Calculated properties

Experimentally, unstrained ZnTe (zinc blende, F-43m) has a hole mobility of 100 cm²/(V s) (approximate). Experimentally, unstrained ZnTe (zincblende, F-43m) has an electron mobility of 340 cm²/(V s) (300 K). PBEsol on HSE06 bands with spin–orbit coupling predicts that ZnTe (zinc telluride) (+1.5% biaxial strain in the (001) plane) has an electron mobility at 300 K (mean over directions) of 1390 cm²/(V s), an electron mobility at 300 K (in the strained plane, on average) of 1386 cm²/(V s), an electron mobility at 300 K (normal to the strained plane) of 1399 cm²/(V s), a hole mobility at 300 K (mean over directions) of 207.2 cm²/(V s), a hole mobility at 300 K (in the strained plane, on average) of 178.2 cm²/(V s) and a hole mobility at 300 K (normal to the strained plane) of 265.2 cm²/(V s).

PBEsol+SOC gives Nb2MoCN2 (P-6m2) a density of states within about 0.2 eV of the Fermi level of 0.310 states/eV per atom.